First-principles data

* Tl3BrCl2 (Immm, no. 71): r2SCAN+rVV10 m*_DOS (electrons) 0.84 m0, 300 K effective density of conduction-band states NC 1.9e+19 cm⁻³, energy separation to the next conduction band 1.04 eV, effective mass of holes 0.46 m0, density of states effective mass of holes 1.0 m0, effective valence band density of states (300 K) 2.5e+19 cm⁻³
* Ge2SbS3 (P21/m, no. 11): r2SCAN+rVV10 Drude plasma frequency 1.90 eV, root-mean-square Fermi velocity 3.86 ×10⁵ m/s, figure of merit ρ0λ 57.0 ×10⁻¹⁶ Ω m², minimum unscreened plasma frequency 0.72 eV, Drude plasma energy (maximum over directions) 2.69 eV, resistivity × MFP along the best axis 28.2 ×10⁻¹⁶ Ω m²
* ScRhInAl4 (P4/mmm, no. 123): r²SCAN ε″ (interband, 0.5 eV) 25, ε″ (interband, 0.75 eV) 20, ε″ (interband, 1 eV) 17, ε″ (interband, 1.25 eV) 17, ε″ (interband, 1.5 eV) 18, ε″ (interband, 2 eV) 19
* MgZrO3 (R3c, no. 161): HSE06 calculated E_gap 6.46 eV